First-principles data

When H in an interstitial position in tetragonal Sr<sub>2</sub>CaBN<sub>3</sub> (#123) is calculated with r2SCAN with HSE06 band edges (remark: further charges may be stable), the transition level above valence band (+1/-1) is 1.65 eV and the transition level below conduction band (+1/-1) is 0.05 eV.
We ran r2SCAN+U on monoclinic CsBa<sub>2</sub>NpI<sub>8</sub> (#10) and found that its mean Bader charge (Cs) is 0.84 e, its mean Bader charge (Ba) is 1.54 e, its mean Bader charge (Np) is 1.88 e and its mean Bader charge (I) is -0.73 e.
When FePt2Ga (I4/mmm) (-1% uniaxial strain along [001]) is calculated with PBEsol+DMFT, the largest lasting moment of a d shell in the paramagnet is 2.694 μB and the largest instantaneous moment of a d shell is 2.849 μB.
When tetragonal CdIn<sub>2</sub>SiAs<sub>4</sub> (#121) (T = 600 K) is calculated with r2SCAN+rVV10, the lattice thermal conductivity is 3.8 W/(m K), the isotopically pure lattice thermal conductivity is 3.8 W/(m K), the lattice thermal conductivity in 100 nm grains is 2.0 W/(m K), the lattice thermal diffusivity is 2.4 mm²/s, the isochoric heat capacity is 1.57 MJ/(m³ K) and the heat capacity weighted anharmonic linewidth percent of frequency is 2.3.
We ran r2SCAN+rVV10 on a film of F-43m GaSb(110) on Pmmn CrSBr(001) and found that its work of separation is 0.19 J/m², its shortest distance across is 3.80 Å and its interface dipole is -0.93 eV.
We ran hybrid DFT (HSE06) on tetragonal NaTlRhF<sub>6</sub> (#102) and found that its calculated band gap with spin-orbit coupling is 0.00 eV.
When monoclinic TaNbPt<sub>2</sub> (#12) is calculated with DFT (PBEsol), the longitudinal speed of sound in a polycrystal is 4.948 km/s, the transverse speed of sound in a polycrystal is 2.648 km/s and the elastic Debye temperature is 350.0 K.
We ran DFT (r2SCAN) on orthorhombic SrGa<sub>4</sub>O<sub>7</sub> (#31) (T = 300 K) and found that its lattice thermal conductivity within one 100 nm grain (a) is 1.1 W/(m K), its lattice thermal conductivity within one 100 nm grain (b) is 1.1 W/(m K) and its lattice thermal conductivity within one 100 nm grain (c) is 1.2 W/(m K).
When orthorhombic La<sub>3</sub>AlGe<sub>3</sub> (#44) is calculated with hybrid DFT (HSE06), the sizes of the largest moments within atomic spheres (La) is 0.13 μB.
We ran DFT (r2SCAN) on cubic Ca<sub>4</sub>P<sub>6</sub>N<sub>12</sub>S (#217) and found that its energy above hull is 1 meV/atom, its cohesive energy is 5.04 eV/atom and its density is 2.79 g/cm³.
When tetragonal KO<sub>2</sub> is calculated with revPBE, the magnetic moment is 0.3 μB per atom.
We ran r2SCAN+rVV10 with HSE06 band edges on Eu on Mg's site in MgGa2Se2S2 (R-3m) (in the growth that favours it most) and found that its formation energy with Fermi level at valence band top (charge +1) is -0.49 eV.
We ran r2SCAN+rVV10 on B2 EuSe and found that its interband ε2 (0.5 eV) is 13, its interband ε2 (0.75 eV) is 8.6, its interband ε2 (1 eV) is 6.8, its interband ε2 (1.25 eV) is 3.9, its interband ε2 (1.5 eV) is 1.5 and its interband ε2 (2 eV) is 0.87.
When holes in Cu2InAlTe4 (I-4) is calculated with r2SCAN + spin-orbit coupling (remark: The undoped crystal's own electrons and holes change the coefficient by 10 μV/K or more up to 10¹⁸ per cm³ at 900 K, and the second set's often at heavier doping and lower temperature too. Those values hang on the gap, and on giving electrons and holes the same relaxation time. r2SCAN usually makes a gap too narrow. HSE06 gives these bands a gap of 1.34 eV), the highest power factor over relaxation time (300 K) is 5.8 ×10¹⁰ W/(m K² s), the highest power factor over relaxation time (600 K) is 20 ×10¹⁰ W/(m K² s) and the highest power factor over relaxation time (900 K) is 39 ×10¹⁰ W/(m K² s).
When EuGeS3 (P-1) is calculated with r2SCAN+rVV10, the other spins edge below the valence band top is 2.38 eV and the other spins edge above the conduction band bottom is 0.08 eV.
We ran DFT (r2SCAN) on hexagonal MnAl<sub>5</sub> (#189) and found that its states at the Fermi level is 0.41 per eV per atom.
When hexagonal Nb<sub>4</sub>AuSnB<sub>2</sub> (#187) is calculated with DFT (r2SCAN), the nearest neighbours (Nb–B) is 2.24 Å, the nearest neighbours (Nb–Au) is 2.87 Å and the nearest neighbours (Nb–Sn) is 2.97 Å.
We ran DFT (r2SCAN) on Li2Pb3US6 (C2/m) and found that its formation energy is -1.2 eV per atom.
We ran DFT (r2SCAN) on the (0001) surface plane of rhombohedral Zr<sub>5</sub>S<sub>8</sub> (#166) (top layer a half-occupied layer of Zr, then 3 S) and found that its outer atoms move out from slab middle (Zr) is -0.51 Å.
When the (011) surface of RbCON4H (P-1) (ending in N over N and N) is calculated with DFT (r2SCAN), the surface energy is 0.1 J/m².
When orthorhombic ScRhSi<sub>2</sub> (#62) is calculated with DFT (r2SCAN), the electron phonon coupling lambda is 0.22, the three lowest branches share of lambda is 10 %, the superconducting temperature is 0.00 K, the superconducting temperature anisotropic is 0.00 K, the Sommerfeld coefficient with phonon enhancement is 1.9 mJ/(K² mol of formula units) and the states of both spins at Fermi level is 0.16 per eV per atom.
We ran rVV10 on a 2D sheet of rhombohedral ScCl (#166) (2-layer slab) and found that its cleavage energy is 0.3 J/m².
When tetragonal Al<sub>2</sub>BiAs (#115) is calculated with a search for surface states (r2SCAN+rVV10) (remark: may differ on a face or cut of like energy), the calculated semilocal surface band gap is 0.55 eV.
When cubic Cu<sub>3</sub>B<sub>7</sub>O<sub>12</sub> (#219) (element: Cu, temperature: 600, vacancies: 0) is calculated with PET-MAD corrected by r2SCAN+U, by classical dynamics (remark: an upper limit), the log tracer diffusion coefficient of Cu (or its upper limit) at 600 K in the perfect crystal is -7.29 log₁₀ of cm²/s and the log10 of Cu's ionic conductivity (or its upper limit) at 600 K in the perfect crystal, in dynamics under a potential corrected by DFT is -2.70 S/cm.